Fr2LiGaAs2 [Ibam, no. 72] by r2SCAN+rVV10 → volume 30.0 Å³/atom
Zr2TaSe6 [R-3] by r2SCAN+rVV10+SOC → volume 24.2 Å³/atom